DFT results

Task: estimate the r2SCAN+rVV10 result for monoclinic ZrO2(110)/Lu2Si2O7(110).
Answer: work of separation 1.78 J/m², shortest interfacial contact distance 2.09 Å and interfacial dipole -0.68 eV

Q: What does r2SCAN+rVV10 give for La2Hf2O7(110)/cubic GaN(110)?
A: The work of separation is 1.03 J/m², the shortest interfacial contact distance is 1.89 Å and the interfacial dipole is -1.10 eV.

Q: What does r2SCAN+rVV10 give for Fm-3m TaC(100) on P-3m1 Mg3Nb6O11(01-12) (remark: this method failed a lab check: work of separation)?
A: The work of separation is 2.11 J/m².

Task: estimate the r2SCAN+rVV10 result for Ba3SnO(110)/PrMg2(111).
Answer: work of separation 0.77 J/m², shortest interfacial contact distance 3.22 Å and interfacial contact potential -2.04 eV

Q: What does r2SCAN+rVV10 give for MoP2(111)/ScAlN2(010) [wurtzite (10-10)] (remark: this method failed a lab check: work of separation)?
A: The work of separation is 1.95 J/m².

Q: What does r2SCAN+rVV10 give for Mo2C(010)/NiS(02-21)?
A: The work of separation is 3.25 J/m², the shortest interfacial contact distance is 1.90 Å and the interfacial contact potential is -0.98 eV.

Task: estimate the r2SCAN+rVV10 result for rhombohedral Ga2O3(01-12)/PtF4(100).
Answer: work of separation 1.19 J/m², shortest interfacial contact distance 1.92 Å and interfacial dipole -3.95 eV

Q: What does r2SCAN+rVV10 give for hexagonal MoTe2(0001)/Sc2Si2O7(010)?
A: The work of separation is 0.44 J/m², the shortest interfacial contact distance is 3.05 Å and the interfacial dipole is -0.07 eV.

Q: What does r2SCAN+rVV10 give for MoSi2(110)/LaB6(111)?
A: The work of separation is 2.17 J/m², the shortest interfacial contact distance is 2.08 Å and the interfacial contact potential is 0.28 eV.

Task: estimate the r2SCAN+rVV10 result for F-43m BAs(110) on P21/c La2SiO5(010).
Answer: work of separation 0.58 J/m², shortest interfacial contact distance 1.41 Å and interfacial dipole 0.83 eV

Task: estimate the r2SCAN+rVV10 result for In(001)/Ni3C(10-14).
Answer: work of separation 3.19 J/m², shortest interfacial contact distance 2.56 Å and interfacial contact potential -0.369 eV

Task: estimate the r2SCAN+rVV10 result for Cmc21 SrBi2Ta2O9(100) on Fd-3m Si(100).
Answer: work of separation 2.97 J/m², shortest interfacial contact distance 1.63 Å and interfacial dipole -1.78 eV

Task: estimate the r2SCAN+rVV10 result for TiIr3(111)/SrSb2O6(11-20) (remark: this method failed a lab check: work of separation).
Answer: work of separation 2.70 J/m²

Q: What does r2SCAN+rVV10 give for tetragonal BaTiO3(110)/B(11-20)?
A: The work of separation is 1.87 J/m², the shortest interfacial contact distance is 1.42 Å and the interfacial dipole is -1.06 eV.

Q: What does r2SCAN+rVV10 give for Bi2Te3(0001)/AlSb(111)B?
A: The work of separation is 0.284 J/m², the shortest interfacial contact distance is 3.72 Å and the interfacial dipole is -0.164 eV.

Task: estimate the r2SCAN+rVV10 result for KNO3(11-20)/AgAlTe2(101).
Answer: work of separation 0.357 J/m², shortest interfacial contact distance 1.86 Å and interfacial dipole -1.49 eV

Task: estimate the r2SCAN+rVV10 result for HfIr3(100)/MoN(10-10).
Answer: work of separation 5.00 J/m² and shortest interfacial contact distance 1.96 Å

Q: What does r2SCAN+rVV10 give for AlGaN2(110) [wurtzite (10-10)]/MnF2(100), fit 2?
A: The work of separation is 2.20 J/m², the shortest interfacial contact distance is 1.73 Å and the interfacial dipole is -1.22 eV.

Q: What does r2SCAN+rVV10 give for YB2(10-10)/PdGe(101)?
A: The work of separation is 2.79 J/m², the shortest interfacial contact distance is 1.97 Å and the interfacial contact potential is 0.211 eV.

Task: estimate the r2SCAN+rVV10 result for Sr3Ti2O7(001)/Ta2O5(110).
Answer: work of separation 1.54 J/m², shortest interfacial contact distance 1.94 Å and interfacial dipole -3.13 eV

Task: estimate the r2SCAN+rVV10 result for K2SnCl6(110)/SnO2(110).
Answer: work of separation 0.457 J/m², shortest interfacial contact distance 2.64 Å and interfacial dipole -1.09 eV

Q: What does r2SCAN+rVV10 give for Al(111)/Al2Ge2O7(100) (remark: this method failed a lab check: work of separation)?
A: The work of separation is 1.47 J/m².

Task: estimate the r2SCAN+rVV10 result for the Ru(0001)/Ta2O5(110) (B-type pentoxide type) interface (remark: this method failed a lab check: a work of adhesion's change between two substrates).
Answer: work of separation 1.48 J/m², work of adhesion (lesser of the work of separation and twice the metal surface energy) 1.48 J/m² and contact angle θ 123 deg

Task: estimate the r2SCAN+rVV10 result for Ag(111)/RbNdSe2(0001) (remark: this method failed a lab check: work of separation).
Answer: work of separation 0.286 J/m²